{"formula": "W7Ta", "sg": "P-4m2", "xc": "PET-OMAD-S (machine-learned potential)", "unit-cell volume [Å³]": 129.3, "number of atoms in the cell": 8}
{"formula": "In5GaP3As3", "sg": "#157", "xc": "PET-OMat-S (machine-learned potential)", "unit cell volume (Z = 1) [Å³]": 323.9, "volume per atom [Å³]": 26.99}